{"compound": "alpha-stannous oxide", "space_group": "P4/nmm", "method": "DFT (LDA)", "unit-cell volume (4 atoms) [Å³]": 65.87}
{"compound": "iridium(III) iodide", "space_group": "P-31m", "method": "rVV10", "unit-cell volume [Å³]": 274.5, "number of formula units Z": 2, "volume per atom [Å³]": 34.31}
{"compound": "Si3Ge5", "space_group": "P-43m", "method": "DFT-PBEsol", "unit-cell volume (8 atoms) [Å³]": 172.9}
{"compound": "RuTe2O6", "space_group": "P2_1/c", "method": "DFT-r2SCAN", "unit-cell volume [Å³]": 292.7, "number of formula units Z": 2}
{"compound": "Sn3In8Zn4MoSb15O", "space_group": "Pm", "method": "r2SCAN+rVV10", "unit-cell volume (Z = 1) [Å³]": 994.6}
{"compound": "AlInZr4N2", "space_group": "P-6m2", "method": "DFT-PBEsol", "unit-cell volume [Å³]": 132.6, "number of atoms in the cell": 8}
{"compound": "Ti2Sc2O7", "space_group": "C2/m", "method": "DFT-r2SCAN", "unit-cell volume (Z = 2) [Å³]": 289.9}
{"compound": "AlSr2GeAs", "space_group": "P2_1/m", "method": "PET-OMAD-S (machine-learned potential)", "unit-cell volume [Å³]": 286.9, "number of atoms in the cell": 10}
{"compound": "D022-GaMn3", "space_group": "I4/mmm", "method": "MACE-MPA-0 (machine-learned potential)", "unit-cell volume (Z = 2) [Å³]": 101.0}
{"compound": "Ir2ZrCa", "space_group": "P4/mmm", "method": "HSE12", "unit-cell volume [Å³]": 74.60, "number of formula units Z": 1}
{"compound": "Rh8Nb", "space_group": "I4/mmm", "method": "DFT-r2SCAN", "unit-cell volume [Å³]": 253.7, "number of formula units Z": 2, "volume per atom [Å³]": 14.09}
{"compound": "Sc2PdCuAl4", "space_group": "Amm2", "method": "PET-MAD-S 1.6 (machine-learned potential)", "unit-cell volume (16 atoms) [Å³]": 268.3}